Calculated properties

Q: What does HSE06 hybrid DFT give for BaSrGe4P4 in P2/m?
A: The calculated band gap is 0.00 eV.

Q: What does r2SCAN meta-GGA give for Hf2IrPd intermetallic in Fm-3m, #225?
A: The DOS at the Fermi level (SOC included) is 0.74 per eV per atom.

Q: What does PET-OMat-S (machine-learned potential) give for MnPd4Zn3 intermetallic in Pmmm, #47?
A: The incompressibility is 136 GPa.

Task: estimate the r2SCAN meta-GGA result for HfPt2Zn intermetallic in I4/mmm, #139.
Answer: average QTAIM charge of Hf 1.86 e, average QTAIM charge of Pt -1.09 e and average QTAIM charge of Zn 0.32 e

Q: What does r2SCAN with HSE06 band edges give for Ta on Hf's site in rutile HfO2 in P42/mnm?
A: The ZPL energy for hole capture by the 0 charge state is 4.39 eV, the lattice relaxation energy for hole capture by the 0 charge state is 1.12 eV, the mean phonon energy of the q → q + 1 hole-capture transition with q = 0 is 78 meV, the Huang–Rhys factor S (lower bound, hole capture, q = 0) is 14.4, the classical energy barrier for hole capture by multiphonon emission at charge 0 is 2.39 eV and the vertical emission energy for radiative hole capture by the 0 state is 3.27 eV.

Q: What does r2SCAN meta-GGA give for Ca2Mg5As3N2 in I4/mmm?
A: The DOS at the Fermi level is 0.33 per eV per atom.

Task: estimate the r2SCAN with HSE06 band edges result for a F atom occupying a S lattice site in IrPS in P213, #198 (Δμ at the growth limit of lowest defect ΔH_f).
Answer: formation energy ΔE_f with the Fermi level at the center of the bandgap 1.91 eV

Task: estimate the DFT (PBEsol) result for C2GaSTi4 in P-6m2, #187.
Answer: ΔE_f -1.12 eV/atom

Task: estimate the HSE06 + spin-orbit coupling result for conduction electrons in AsCa4OP in I4mm, #107.
Answer: thermopower S with 1e+18 carriers/cm³ at 300 K -364 μV K⁻¹, thermopower S with 1e+19 carriers/cm³ at 300 K -178 μV K⁻¹ and thermopower S with 1e+20 carriers/cm³ at 300 K -53 μV K⁻¹

Task: estimate the r2SCAN+U result for the cesium nickel fluoride Cs7Ni4F15 in P21/c, #14.
Answer: distance to the convex hull 0.0 meV atom⁻¹ and mass density 4.91 g/cc

Q: What does BEEF-vdW give for Zr2PbC in P63/mmc?
A: The DOS near E_F (about ±0.2 eV) is 0.447 states/eV per atom.

Task: estimate the r2SCAN and r2SCAN+rVV10 result for BiInTe3 in P21/m.
Answer: low-frequency dielectric constant 27.7